Calculated properties

CrSeI (#63) | r2SCAN+rVV10 | opposite-spin valence band edge below the VBM: 0.07 eV | energy separation between the spin-up and spin-down conduction band minima: 1.49 eV